Computed values

formula	space group	theory	unit-cell volume [Å³]	number of formula units Z	volume per atom [Å³]
Au1 Ba1 O2	No. 12	HSE06	288.2	4	18.01